DFT results

Pt₂ZnIn₂ [P3̄m1]
functional: r2SCAN meta-GGA
nearest neighbours (Pt–Zn): 2.67 Å
nearest neighbours (Pt–In): 2.76 Å

AuZnAl4 [P4/mmm]
functional: r2SCAN meta-GGA
plasma frequency: 5.81 eV
rms Fermi velocity: 10.3 ×10⁵ m/s
resistivity times mean free path: 16.1 ×10⁻¹⁶ Ω m²
lowest plasma frequency: 5.03 eV
highest plasma frequency: 6.16 eV
resistivity times mean free path along best axis: 14.1 ×10⁻¹⁶ Ω m²